First-principles data

Within HSE06 + spin-orbit coupling, In0.3125Al0.6875As/GaSb on In0.625Al0.375As(001) is found to have a ΔEc (GaSb relative to In0.3125Al0.6875As) of 0.141 eV, a ΔEv (In0.3125Al0.6875As relative to GaSb) of -1.07 eV, a calculated Eg(In0.3125Al0.6875As) of 1.62 eV and a calculated Eg(GaSb) of 0.688 eV.
the β-Ga1.25Al0.75O3–β-Al0.25In0.25Ga1.5O3 heterointerface (substrate: β-Ga2O3(001)) was studied in a dielectric-dependent hybrid + spin-orbit coupling, where its ΔEc (β-Al0.25In0.25Ga1.5O3 relative to β-Ga1.25Al0.75O3) equals -0.641 eV, its calculated Eg(β-Ga1.25Al0.75O3) equals 5.714 eV and its calculated Eg(β-Al0.25In0.25Ga1.5O3) equals 5.036 eV.